Computed values

We ran BEEF-vdW on Hf2Zr2O (P4/mmm) and found that its volume of the unit cell is 93.49 Å³, its number of atoms in the cell is 5 and its volume per atom is 18.70 Å³.

When IrPSe (Pca21) is calculated with r2SCAN, the conventional cell volume is 198.6 Å³ and the number of atoms in the cell is 12.

When C₁₅H₁₇NO₃ (No. 4) is calculated with r²SCAN+rVV10, the unit cell volume is 608.4 Å³ and the number of atoms in the cell is 72.

We ran PBEsol on Sc2GeTe4 (C2/m) and found that its volume of the unit cell is 400.7 Å³ and its number of formula units Z is 2.

We ran SevenNet-0+D3(BJ) (machine-learned potential) on AgAlSe2O8 (C2/m) and found that its cell volume (Z = 2) is 311.2 Å³.

When BaFeSi2O6 (P4/m) is calculated with r²SCAN+U, the conventional cell volume (20 atoms) is 294.0 Å³.

When KAuO5 (Ibam) is calculated with PBE, the unit cell volume is 988.9 Å³ and the number of formula units Z is 8.

We ran PBEsol on Sn₄Se₅S₃ (No. 1) and found that its volume of the unit cell is 352.6 Å³ and its number of formula units Z is 1.